Computed values

According to r²SCAN+rVV10, Pa2SnO6 in #162 has a cell volume of 146.5 Å³ and a number of atoms in the cell of 9.

At the MACE-MPA-0 (machine-learned potential) level, PbCdTe2 in #166 shows a volume of the conventional unit cell (hexagonal axes) of 382.5 Å³ and a number of formula units Z of 3.

At the rVV10 level, SnTa2S4Se2 in #12 shows a volume of the conventional unit cell (Z = 2) of 407.2 Å³ and a volume per atom of 22.62 Å³.

According to r²SCAN+rVV10, Cs6HgTe4 in #186 has a unit cell volume (22 atoms) of 1071 Å³.

According to r²SCAN, Mg2Pt9Ru in #123 has a conventional cell volume of 180.7 Å³ and a number of atoms in the cell of 12.

At the r²SCAN level, PdHf3O8 in #3 shows a volume of the unit cell of 142.1 Å³ and a number of atoms in the cell of 12.

At the r²SCAN level, Y8Si in #14 shows a unit cell volume (Z = 8) of 2275 Å³ and a volume per atom of 31.60 Å³.

According to HSE06, TaNbW10 in #2 has a cell volume of 193.2 Å³ and a number of formula units Z of 1.

At the PBE level, IrCo2Ni in #25 shows a conventional cell volume of 48.00 Å³, a number of atoms in the cell of 4 and a volume per atom of 12.00 Å³.

At the r²SCAN+rVV10 level, KGaTe2 in #43 shows a unit cell volume (32 atoms) of 1135 Å³.

According to r²SCAN, Rb2AgZrOF5 in #107 has a volume of the unit cell of 359.9 Å³ and a number of formula units Z of 2.

According to r²SCAN, Sn6SiGe3 in #44 has a volume of the conventional unit cell of 594.7 Å³ and a number of formula units Z of 2.

At the BEEF-vdW level, MgHfAgZn in #216 shows a volume of the unit cell (Z = 4) of 296.9 Å³.

At the MACE-MPA-0 (machine-learned potential) level, Mg2Cd5S7 in #160 shows a volume of the conventional unit cell (hexagonal axes) of 1066 Å³ and a number of formula units Z of 3.

At the PBE+U level, melilite-type Ca2CoSi2O7 shows a unit cell volume of 315.8 Å³ and a number of atoms in the cell of 24.

According to r²SCAN+rVV10, K3CeNp2Te6 in #12 has a unit cell volume of 890.6 Å³ and a number of atoms in the cell of 24.

At the r²SCAN level, YScS3 in #70 shows a unit-cell volume of 1876 Å³ and a number of atoms in the cell of 80.

According to r²SCAN+rVV10, Li2MnZr2I12 in #162 has a conventional cell volume of 606.4 Å³ and a number of atoms in the cell of 17.

At the r²SCAN level, BaThSc2IrGeN in #129 shows a cell volume V (Z = 2) of 312.9 Å³.

According to PBE, La3Fe4Al7 in #71 has a volume of the unit cell of 520.2 Å³, a number of formula units Z of 2 and a volume per atom of 18.58 Å³.

According to r²SCAN+D3(BJ), RhPCl2 in #156 has a conventional cell volume (Z = 1) of 78.78 Å³.

At the optB86b-vdW level, C14 Laves phase TaFe2 shows a unit-cell volume (Z = 4) of 150.5 Å³ and a volume per atom of 12.54 Å³.

According to r²SCAN, zinc hexafluorogermanate (ZnGeF6) in #225 has a conventional cell volume (32 atoms) of 440.3 Å³.

According to PET-OMAD-S (machine-learned potential), CsGaTe2 in #40 has a conventional cell volume of 698.5 Å³, a number of atoms in the cell of 16 and a volume per atom of 43.66 Å³.

According to PBEsol, aluminum arsenide (AlAs) has a volume of the conventional unit cell (8 atoms) of 183.4 Å³ and a volume per atom of 22.93 Å³.

According to PET-OMat-S (machine-learned potential), Ta2Cr in P4/nmm has a unit-cell volume of 96.58 Å³ and a number of atoms in the cell of 6.

According to r²SCAN+rVV10, Pb2AcF7 in #160 has a unit-cell volume (hexagonal axes, 30 atoms) of 477.3 Å³.

At the r²SCAN level, Y3ZnC in #221 shows a volume of the conventional unit cell of 116.5 Å³ and a number of atoms in the cell of 5.

According to r²SCAN, Hf2AuIn in #123 has a cell volume (4 atoms) of 80.72 Å³ and a volume per atom of 20.18 Å³.

At the PET-OMat-S (machine-learned potential) level, GdCoAl4 in Cmcm shows a unit cell volume (24 atoms) of 418.7 Å³.

According to r²SCAN+D3(BJ)-ATM, Si2CGe in #115 has a cell volume of 59.72 Å³ and a number of atoms in the cell of 4.

According to r²SCAN, indium monosulfide (InS) in #58 has a unit-cell volume (Z = 4) of 199.0 Å³ and a volume per atom of 24.87 Å³.